First-principles data

* NiSi₂P₃ (No. 44), ε_[100] = +2%, uniaxial: r2SCAN largest P–ligand distance in the first coordination shell 2.274 Å, mean transverse strain ε_trans -0.501 %